Computed values

According to r2SCAN meta-GGA, MgZnGa (P-6m2) has a volume of the unit cell of 105.1 Å³ and a number of formula units Z of 2.

According to vdW-DF3-opt2, HfZrNi4Si4 (Cmmm, no. 65) has a volume of the unit cell of 270.4 Å³ and a number of formula units Z of 2.

At the r2SCAN+rVV10 level, Ag2CdS2 (P21/c, no. 14) shows a volume of the conventional unit cell of 202.4 Å³, a number of formula units Z of 2 and a volume per atom of 20.24 Å³.

At the DFT-LDA level, Ag shows a unit-cell volume of 64.15 Å³, a number of atoms in the cell of 4 and a volume per atom of 16.04 Å³.

According to r2SCAN+rVV10, C36H16F10O2 (P-1, no. 2) has a cell volume V (Z = 1) of 631.7 Å³.

At the r2SCAN meta-GGA level, beta-AgBiSe2 shows a conventional cell volume (hexagonal axes, Z = 3) of 298.0 Å³.

At the HSE06 hybrid DFT level, SrMgTe2 (R-3m, no. 166) shows a unit-cell volume (hexagonal axes) of 377.1 Å³, a number of formula units Z of 3 and a volume per atom of 31.43 Å³.

According to rVV10, SnGe2S5Te (P1, no. 1) has a volume of the conventional unit cell (9 atoms) of 207.4 Å³.

According to GGA-PBE, Ta4Ge3 (C2/m, no. 12) has a volume of the conventional unit cell of 251.2 Å³, a number of atoms in the cell of 14 and a volume per atom of 17.94 Å³.

According to SOGGA, Rh2Cu3 (I4/mmm) has a volume of the conventional unit cell of 122.5 Å³, a number of atoms in the cell of 10 and a volume per atom of 12.25 Å³.

At the PET-MAD-S 1.6 (machine-learned potential) level, SnPbSi6C4Ge4 (Pm, no. 6) shows a unit cell volume (Z = 1) of 268.2 Å³.

At the r2SCAN meta-GGA level, Ni6BP2 (P-6) shows a unit cell volume (Z = 1) of 91.08 Å³.